Simulation summary

When CdS (Imm2) is calculated with r2SCAN+rVV10, with faces that a learned potential relaxed and DFT didn't, the formation energy of a 5 nm particle, from slabs that a learned potential relaxed and DFT didn't is -0.581 eV per atom.